YAuRu₂O₆ [Cm] was studied in r2SCAN meta-GGA, where its size of the spin polarisation at Fermi level equals 34 %.